Computed values

According to r2SCAN, Cu2MgS4Si [Pmn21] has an electron effective mass of 0.30 m_e.
According to TM, AgCu4Pt4Ti [Pmmm] (biaxial ε_∥ = -4.5%, (100) plane) has a density of states N(E) averaged over approximately E_F ± 0.2 eV of 0.400 states/eV per atom, a strain energy E_s of 46.69 meV per atom and an average of the two in-plane principal stresses (tension taken as positive) of -11.37 GPa.
According to PBEsol, Cs8AsPI2 [C2/m] (remark: doubtful: it relaxed to a cell whose proportions differ from the given one's by over 8%) has a B_0 of 8 GPa.
At the r2SCAN level, CaAl2TaS6 [P1] shows a ρ of 3.42 g/cm^3, an energy relative to the most stable decomposition products of 56 meV per atom, a cohesion energy of 4.95 eV/atom and a DOS at the Fermi level of 0.23 per eV per atom.
At the r2SCAN level, MgNi6V [P4/mmm] shows a modulus of the vanadium nuclear quadrupole coupling e²Qq/h of 0.269 MHz and a maximum vanadium nuclear quadrupole resonance (NQR) frequency of 0.058 MHz.
According to r2SCAN, Ga4Ni [Im-3m] has an average net Bader charge per Ni atom of -0.46 e and an average net Bader charge per Ga atom of 0.12 e.
According to PBEsol+DMFT, GeTiY [P4/nmm] has a long-time d-shell moment in the paramagnet (maximum over sites) of 0.345 μB, a largest instantaneous d-shell moment m_inst of 1.666 μB and a m*/m_band of 1.242.
According to r2SCAN+rVV10, the 193Ir Mössbauer spectrum of BiIrF8 [P21/m] has an Ir Mössbauer shift δ (w.r.t. Ir metal) of -0.44 mm/s.
According to r2SCAN with HSE06 band edges, lithium on the zinc site in Ag2In2S5Zn [Cm] (at the chemical potential limit most favorable to the defect) has a formation energy E_f of the defect with charge 0 for a Fermi level at the top of the valence band of 0.56 eV and a formation energy E_f of the defect with charge -1 for a Fermi level at the top of the valence band of 0.68 eV.
According to a dielectric-dependent hybrid with spin–orbit coupling, the La0.5Bi0.5ScO3/K0.5Ag0.5TaO3 heterojunction on K0.5Ag0.5TaO3(001) (remark: this method failed a lab check: barrier for electrons) has a barrier height for electrons going from La0.5Bi0.5ScO3 to K0.5Ag0.5TaO3 of -0.860 eV.
According to r2SCAN, MoNi12Zn3 [P4/mmm] has an elastic stiffness constant C11 of 280 GPa, an elastic stiffness constant C12 of 170 GPa, an elastic stiffness constant C13 of 173 GPa, an elastic stiffness constant C33 of 267 GPa, an elastic stiffness constant C44 of 136 GPa and an elastic stiffness constant C66 of 131 GPa.
At the r2SCAN level, Eu2Pb [Pnma] shows a modulus of rigidity of 15.5 GPa, an elastic modulus (E) of 38.5 GPa, a negative ratio of transverse to axial strain of 0.24, a ρ of 8.29 g/cm^3, a bulk modulus of elasticity of 20.1 GPa and a universal anisotropy of 1.9.
According to r2SCAN with HSE06 band edges, chlorine on the oxygen site in olivine-type Ca2GeO4 (8d: 0.16, 0.54, 0.28) has a zero-phonon line for hole capture in charge state -1 of 3.75 eV, an E_rel (h⁺ capture at q = -1) of 1.37 eV, an average phonon energy for hole capture in charge state -1 of 55 meV, a lower bound on the HR factor for hole capture at charge -1 of 25.1, a classical barrier for nonradiative hole capture in charge state -1 of 1.04 eV and a peak photon energy emitted if hole capture by the -1 charge state is radiative of 2.39 eV.
At the r2SCAN+rVV10 level, C22H28I2N4Ni [P-1] shows a main component V_zz of the EFG tensor at Ni of -10.7 ×10²¹ V/m², a quadrupole asymmetry parameter for nickel of 0.99, a modulus of the nickel nuclear quadrupole coupling e²Qq/h of 41.8 MHz, a maximum nickel nuclear quadrupole resonance (NQR) frequency of 24.1 MHz, a main component V_zz of the EFG tensor at I of 52.8 ×10²¹ V/m² and a quadrupole asymmetry parameter for iodine of 0.25.
According to r2SCAN, Ag3AsCl2F6 [C2/m] has an electron density-of-states effective mass of 0.52 m_e, an effective DOS N_c (T = 300 K) of 9.3e+18 cm⁻³, an energy offset of the second conduction band from the first of 2.32 eV, a m_h of 1.6 m_e, a density of states effective mass of holes of 2.1 m_e and a valence band effective density of states N_v at 300 K of 7.7e+19 cm⁻³.
According to r2SCAN, Al2LaMg4 [Cmmm] has a number of 5d electrons per lanthanum atom in filled states of 2.4, a barycentre of the filled part of the La 5d band referenced to the Fermi energy of -1.61 eV, a number of 4f electrons per lanthanum atom in filled states of 0.1, a barycentre of the filled part of the La 4f band referenced to the Fermi energy of -1.10 eV, a number of 3p electrons per aluminum atom in filled states of 2.9 and a barycentre of the filled part of the Al 3p band referenced to the Fermi energy of -2.02 eV.
At the r2SCAN level, Ti(0001)/4H-SiC(0001) contact with Y substituted for Ti at the interface (sheet concentration of 0.76×10¹⁴ atoms/cm²) (remark: the contact is strongly strained; an idealized interface; this method failed its lab check on Si and Ge) shows an energy change on moving the impurity from bulk titanium to the interface of 0.11 eV.
At the r2SCAN with spin–orbit coupling level, ordered In0.125Ga0.875Sb [F-43m] (remark: The undoped crystal's own electrons and holes change the coefficient by 10 μV/K or more up to 10¹⁸ per cm³ at 300 K, up to 10¹⁹ at 600 K and up to 10¹⁹ at 900 K, and the second set's often at heavier doping and lower temperature too. Those values, of which some even have their sign reversed, hang on the gap, and on giving electrons and holes the same relaxation time. r2SCAN usually makes a gap too narrow. HSE06 gives these bands a gap of 0.42 eV) shows a 300 K conductivity-to-relaxation-time ratio (undoped) of 0.18 ×10¹⁸ per Ω m s, a 600 K conductivity-to-relaxation-time ratio (undoped) of 0.62 ×10¹⁸ per Ω m s and a 900 K conductivity-to-relaxation-time ratio (undoped) of 1.5 ×10¹⁸ per Ω m s.
At the r2SCAN level, NaO8TlW2 [P2/c] shows an electron effective mass of 4.50 m_e.
According to r2SCAN, CoRuSb4 [P2/m] has an elastic stiffness constant C11 of 230 GPa, an elastic stiffness constant C12 of 81.5 GPa, an elastic stiffness constant C13 of 66.1 GPa, an elastic stiffness constant C22 of 175 GPa, an elastic stiffness constant C23 of 37.3 GPa and an elastic stiffness constant C33 of 269 GPa.
At the r2SCAN+rVV10 level, Nb2MoSe6 [C2/m] (remark: metallic, and in good metals electrons carry most of the heat) shows a B/G of 1.81, a speed of longitudinal sound waves of 3.38 km s⁻¹, a v_t of 1.90 km s⁻¹, a v_m of 2.12 km s⁻¹, a θ_Debye of 225 K and a κ_min of 0.51 W/m·K.
According to r2SCAN, CaMgO4Sn [Imma] has a hole effective mass along a of 1.5 m_e, an effective mass of holes in the c direction of 3.5 m_e and an effective hole mass parallel to b of 6.3 m_e.
According to r2SCAN, K2O5TiZr [Cmc21] has a closest Ti–O contact distance of 1.72 Å, a closest Zr–O contact distance of 2.00 Å and a closest K–O contact distance of 2.59 Å.
According to r2SCAN+rVV10 with HSE06 band edges, a TaN (100) contact to 1L MoTe2 (remark: this method failed a lab check: a barrier's change between two contacts, against spectra) has an electron Schottky barrier of 0.463 eV and a hole Schottky barrier of 0.913 eV.